First-principles data

Formula	Space group	Method	Remark	Result
Ta3Ni2Ga	Cmcm	r2SCAN meta-GGA	-	conventional cell volume (Z = 4) 353.3 Å³
CuV2S4	Fd-3m	DFT (PBEsol)	-	cell volume V 914.5 Å³; number of atoms in the cell 56
Heusler Ir2MnAl	Fm-3m	r2SCAN meta-GGA	-	cell volume (Z = 4) 219.5 Å³; volume per atom 13.72 Å³
VFeCoSi	F-43m	vdW-DF-cx	-	volume of the unit cell (Z = 4) 175.9 Å³
pyrite-type SnO2	Pa-3	PET-MAD-S 1.6 (machine-learned potential)	-	conventional cell volume 132.5 Å³; number of atoms in the cell 12
ordered MgS0.5Se0.5	R-3m	MACE-MPA-0 (machine-learned potential)	-	unit cell volume (hexagonal axes) 230.9 Å³; number of atoms in the cell 12; volume per atom 19.24 Å³
Y3GaN4	P3m1	PET-MAD-S 1.6 (machine-learned potential)	doubtful: it relaxed to a cell whose proportions differ from the given one's by over 8%	unit cell volume (8 atoms) 127.0 Å³; volume per atom 15.87 Å³
SrCu2SiS4	P-42c	r2SCAN meta-GGA	-	volume of the unit cell 339.0 Å³; number of formula units Z 2